DFT results

r²SCAN predicts that AuPt2 (10-10) (space group No. 164) has a specific surface energy of 1.49 J m-2.
r2SCAN+rVV10 predicts that tetragonal calcium chloride (100) (top layer Cl, then Ca) has a specific surface energy of 0.41 J m-2.
r²SCAN gives In3N2Sr7 (151) (space group No. 65) a specific surface energy of 0.68 J m-2.
r²SCAN predicts that the (10-10) surface of Y2RuFe3 (space group P63/mmc) (4.4 Å film) has a specific surface energy of 1.33 J m-2.
r2SCAN+rVV10 gives Ba4InO (001) (space group No. 88) (thickness t = 13.5 Å) a specific surface energy of 0.43 J m-2.
r²SCAN gives CuPd2Ti (100) (space group No. 59) a specific surface energy of 1.72 J m-2.
r²SCAN predicts that La2Mn3O9 (20-1) (space group No. 12) (remark: may be polar) has a specific surface energy of 1.27 J m-2.
r²SCAN predicts that Ge2S6Si (103) (space group No. 72) (remark: perhaps lowered by a distortion) has a specific surface energy of 0.31 J m-2.